Crystal  Space group  Method  Conventional cell volume [Å³]  Number of formula units Z
CoNi2Ge2  Pbcm  r2SCAN meta-GGA  246.4  4